Calculations on MgNb2Ru3 (P4/mmm) with LDA (remark: doubtful: it includes the strain energy of another functional's geometry) yield a formation energy of -0.26 eV/atom.
Calculations on the (11-20) surface of Zr2Si (P-62m) with r2SCAN yield a surface energy of 2.04 J/m2.
With r2SCAN, we obtain for Na2Cm2Ti3O10 (I4/mmm) a largest spin moment within a sphere of 6.56 μB.
With r2SCAN, we obtain for YbCr2Al20 (Fd-3m) a plasma frequency of 2.83 eV, a rms Fermi velocity of 3.58 ×10⁵ m/s, a resistivity times mean free path of 25.2 ×10⁻¹⁶ Ω m² and a spin polarisation of current of 0.0 %.
With r2SCAN, we obtain for MnPd11 (Immm) ((001) in-plane biaxial strain of -0.8%) (remark: not the ground state) a net magnetic moment of 0.66 μB/atom.
With r2SCAN, we obtain for Ca2NiAlO5 (Ima2) a formation energy of -2.67 eV/atom.
Calculations on BiBO3 (bismuth orthoborate) (R3m) with r2SCAN yield a mean Bader basin volume (Bi) of 18.4 Å³, a mean Bader basin volume (B) of 1.6 Å³ and a mean Bader basin volume (O) of 13.9 Å³.
Calculations on AgCoCu2Al6 (P3m1) with PBEsol yield a volume of 14.9 Å³/atom.
With r2SCAN+rVV10, we obtain for Ge3F8 (P21/c) a mean Bader basin volume (Ge) of 13.0 Å³ and a mean Bader basin volume (F) of 13.0 Å³.
With r2SCAN+rVV10, we obtain for La6Bi2PTe3 (C2/m) a mean Bader basin volume (La) of 24.6 Å³, a mean Bader basin volume (Bi) of 44.7 Å³, a mean Bader basin volume (P) of 35.0 Å³ and a mean Bader basin volume (Te) of 43.8 Å³.
Calculations on Y2Ni2Ag3 (Cmmm) with r2SCAN yield a shear modulus of 32.6 GPa, a Young's modulus of 87.1 GPa, a Poisson ratio of 0.33, a density of 7.78 g/cm³, a hydrostatic bulk modulus of 86.9 GPa and a universal anisotropy index of 0.84.
Calculations on Y3Mg2Pd3In (Amm2) with r2SCAN yield a nearest neighbours (Mg–Pd) of 2.69 Å, a nearest neighbours (Pd–In) of 2.79 Å and a nearest neighbours (Y–Pd) of 3.01 Å.